Computed values

| compound | symmetry | case | theory | remark | result |
|---|---|---|---|---|---|
| monoclinic SnSi4O9 | #5 | - | MACE-MPA-0 (machine-learned potential) | without LO-TO splitting | highest Γ-point phonon frequency 1043 1/cm |
| Na2LiAlP2 | Cmce | - | r²SCAN | - | vibrational Helmholtz free energy at 50 K 45 meV per atom; vibrational Helmholtz free energy at 100 K 43 meV per atom; vibrational Helmholtz free energy at 200 K 30 meV per atom; vibrational Helmholtz free energy at 298 K 8 meV per atom; vibrational Helmholtz free energy at 600 K -99 meV per atom; vibrational Helmholtz free energy at 1000 K -300 meV per atom |
| cubic IrMnV2 | #216 | - | r²SCAN | metallic, and in good metals electrons carry most of the heat | bulk-to-shear modulus ratio 1.80; longitudinal elastic wave velocity (vl) 5.66 km/s; transverse speed of sound 3.19 km/s; average speed of sound 3.55 km/s; TD 442 K; amorphous limit of the lattice thermal conductivity 1.2 W/(m·K) |
| K2Ti2O5 | C2/m | P substituting for O (next to 1 Ti), 1 in 20 | r²SCAN | - | M_tot per cell 1 μ_B; largest atomic spin magnetic moment 0.453 μ_B |
| orthorhombic CoMg2Gd(010) surface | #63 | - | r²SCAN | - | specific surface energy 0.86 J/m^2 |
| monoclinic Y4SbTe2Se | #10 | - | r2SCAN+rVV10 | - | elastic stiffness C11 119 GPa; elastic stiffness C12 37.4 GPa; elastic stiffness C13 53.6 GPa; elastic stiffness C22 118 GPa; elastic stiffness C23 55.0 GPa; elastic stiffness C33 100 GPa |
| cubic MoFr2I6 | #225 | - | HSE | - | magnitude of the largest Mo magnetic moment within atomic spheres 1.73 μ_B |
| Zn4TeSe2S | I-42m | - | r2SCAN + SOC | - | undoped thermopower at 900 K with ∇T along a -708 uV/K; intrinsic Seebeck coefficient along the c axis at 900 K -679 uV/K |
| monoclinic Sn4Se3SC4N4F4 | #6 | biaxial ε∥ = +0.75%, (001) plane | r2SCAN+rVV10 | - | cell volume per atom 20.2 A^3/atom |
| orthorhombic Cd2MgSe2S | #36 | In atom occupying a Cd lattice site, at the chemical potential limit most favorable to the defect | r2SCAN+rVV10 with HSE06 band edges | further charges may be stable | ΔHf (EF = E_VBM + Eg/2) -0.31 eV |
| tetragonal Ga2AgMgCa | #119 | - | r²SCAN | - | plasma frequency 5.98 eV; Fermi velocity vF (rms) 7.65 ×10⁵ m/s; ρλ 10.9 ×10⁻¹⁶ Ω m²; minimum unscreened plasma frequency 5.42 eV; maximum Drude plasma frequency 6.24 eV; electrical resistivity times electron mean free path (ρ·λ) for transport along the best axis 9.99 ×10⁻¹⁶ Ω m² |
| RbV3O6(SeO3)2 | P63 | - | r2SCAN + SOC | - | valence-band spin splitting 0.00 meV; spin-splitting energy ΔE (CB) 0.00 meV |
| HfSn2S6 | R-3 | - | r2SCAN+D3(BJ) | - | E_f -0.96 eV/atom |
| orthorhombic RhTi3C | #63 | - | r²SCAN | - | plasma frequency 2.81 eV; Fermi velocity vF (rms) 1.93 ×10⁵ m/s; ρλ 13.4 ×10⁻¹⁶ Ω m²; minimum unscreened plasma frequency 2.43 eV; maximum Drude plasma frequency 3.02 eV; electrical resistivity times electron mean free path (ρ·λ) for transport along the best axis 11.7 ×10⁻¹⁶ Ω m² |
| hexagonal GaY4C2S | #187 | - | r²SCAN | - | magnetic polarization J 0.023 T; spin polarization P at the Fermi energy -84 % |
| orthorhombic Ga4CaBaO8 | #44 | T = 300 K | r²SCAN | - | lattice contribution to the thermal conductivity parallel to a 2.6 W/(m·K); b-direction phonon thermal conductivity kph 2.6 W/(m·K); lattice part of the thermal conductivity along c 2.8 W/(m·K) |
| Mg2PdAg | P4/mmm | - | r²SCAN | - | Ag quadrupolar asymmetry parameter ηQ 0.00 |
| tetragonal Pt2Co | #139 | - | r²SCAN | - | magnetic moment at the Co site 2.25 μ_B; magnetic moment at the Pt site 0.32 μ_B |
| trigonal WScAcO6 | #163 | - | r2SCAN + SOC | - | valence-band spin splitting 0.00 meV; VB spin-splitting coefficient α 0.00 eV Å; spin-splitting energy ΔE (CB) 0.00 meV; conduction band spin splitting parameter αc 0.00 eV Å |
| hexagonal manganese dioxide (MnO2) | #186 | - | r2SCAN+U+rVV10 | - | magnetic polarization J 1.12 T |
| monoclinic ScBa3P3 | #14 | - | r2SCAN+rVV10 | - | shortest Sc–P bond length 2.54 Å; shortest Ba–P bond length 3.08 Å |
| pyrargyrite (silver thioantimonite) | - | n-type carriers | r2SCAN + SOC | The undoped crystal's own electrons and holes change the coefficient by 10 μV/K or more up to 10¹⁸ per cm³ at 900 K, and the second set's often at heavier doping and lower temperature too. Those values hang on the gap, and on giving electrons and holes the same relaxation time. r2SCAN usually makes a gap too narrow. HSE06 gives these bands a gap of 1.44 eV | S at carrier concentration 1e+18 cm⁻³ and T = 900 K -585 uV/K; S at carrier concentration 1e+19 cm⁻³ and T = 900 K -479 uV/K; S at carrier concentration 1e+20 cm⁻³ and T = 900 K -286 uV/K; S at carrier concentration 1e+21 cm⁻³ and T = 900 K -114 uV/K |
| trigonal Pt2ScLaSi2 | #164 | - | r²SCAN | - | Vzz(La) -5.45 ×10²¹ V/m²; La quadrupolar asymmetry parameter ηQ 0.00; absolute value of eQV_zz/h at the lanthanum nucleus 27.1 MHz; highest ν_NQR(La) 5.81 MHz; Vzz(Sc) 2.32 ×10²¹ V/m²; Sc quadrupolar asymmetry parameter ηQ 0.00 |
| Cd2I3Br | Cmc21 | - | HSE | - | magnetic moment per atom 0.00 μB per atom |
| Y2Ni3ZnGe4 | P-4m2 | at 8 GPa | GGA-PBEsol | - | density of states N(E) averaged over approximately EF ± 0.2 eV 0.335 states/eV per atom |
| orthorhombic K2SiP2 | #72 | free holes | HSE06 + SOC | - | S at carrier concentration 1e+18 cm⁻³ and T = 900 K 710 uV/K; S at carrier concentration 1e+19 cm⁻³ and T = 900 K 512 uV/K; S at carrier concentration 1e+20 cm⁻³ and T = 900 K 314 uV/K; S at carrier concentration 1e+21 cm⁻³ and T = 900 K 122 uV/K |
| triclinic Al20Gd12O47S | #1 | - | HSE | - | theoretical bandgap energy 4.80 eV |
| tetragonal Cd2BiBF4 | #122 | - | HSE | - | E_f -1.97 eV/atom |
| triclinic Cu2CoAs2O8 | #2 | - | r2SCAN+U | - | E_f -1.23 eV/atom |
| Na2PtSe2 | Cmc21 | Se vacancy, site 4a at 0 0.05 0.26 | r2SCAN with HSE06 band edges | further charges may be stable | (0/-) charge transition level above the VBM 1.62 eV; (0/-) charge transition level below the CBM 0.20 eV; (-/2-) charge transition level above the VBM 1.64 eV; (-/2-) charge transition level below the CBM 0.19 eV |
| tetragonal Sn2Pd2ScYLi2 | #115 | - | r²SCAN | - | effective mass of electrons 0.53 m₀ |
| orthorhombic Au6Y2La | #71 | - | r²SCAN | - | imaginary part of the dielectric constant due to interband transitions at 0.5 eV 69; imaginary part of the dielectric constant due to interband transitions at 0.75 eV 43; imaginary part of the dielectric constant due to interband transitions at 1 eV 31; imaginary part of the dielectric constant due to interband transitions at 1.25 eV 27; imaginary part of the dielectric constant due to interband transitions at 1.5 eV 16; imaginary part of the dielectric constant due to interband transitions at 2 eV 10 |